Within rVV10, monoclinic Ge2TeSe4S2 (C2) (-3% uniaxial strain along [010], other dimensions held) is found to have a density of states within about 0.2 eV of the Fermi level of 0.219 states/eV per atom, an energy relative to the unstrained cell of 6.656 meV/atom and a uniaxial stress, positive in tension of -2.949 GPa.